With DFT-PBEsol, we obtain for trigonal RbCrS2O8 (space group P-3) (remark: doubtful) a m_e* of 6.39 m_0. With r²SCAN+rVV10, without spin-orbit coupling, over all directions, we obtain for monoclinic ScIn2Cl5 (space group C2/c) a m_e* of 2.07 m_0. Calculations on tetragonal RbCdCl2Br (space group P4/mmm) with DFT-PBEsol yield a m_e* of 0.21 m_0. Calculations on RbPb2VCl8 (space group P2/m) with r²SCAN+U+rVV10 yield a m_e* of 38.00 m_0. With DFT-r2SCAN, we obtain for rhombohedral K2Mg(CO3)2 (space group R-3m) a m_e* of 1.20 m_0. Calculations on FrAl2F7 (space group P2/m) with DFT-r2SCAN yield a m_e* of 0.48 m_0. Calculations on Rb3OF (space group C2/c) with r²SCAN+rVV10 yield a m_e* of 0.53 m_0. With EV93, we obtain for trigonal MgZnMo2N4 (space group P-3m1) a m_e* of 0.73 m_0. Calculations on orthorhombic Ba3SrPtBi2 (space group Immm) with r²SCAN+rVV10 yield a m_e* of 0.67 m_0. Calculations on Sc2In2GaN5 (space group R3m) (at 20 GPa) with DFT-PBEsol yield a m_e* of 0.52 m_0. Calculations on tetragonal GeSe2 (space group P4_12_12) with DFT-HSE06 yield a m_e* of 0.56 m_0. Calculations on cubic Rb2PaUSe6 (space group Fm-3m) with r²SCAN+rVV10 yield a m_e* of 2.50 m_0. Calculations on monoclinic Mg5CrSe6 (space group C2/m) with DFT-r2SCAN yield a m_e* of 3.60 m_0. With DFT-r2SCAN, we obtain for triclinic GaPO3S (space group P1) a m_e* of 0.52 m_0. Calculations on monoclinic Pb2HgS2I2 (space group C2/m) with r²SCAN+rVV10 yield a m_e* of 0.40 m_0. Calculations on InCrF5 (space group Immm) with r²SCAN+U yield a m_e* of 0.85 m_0.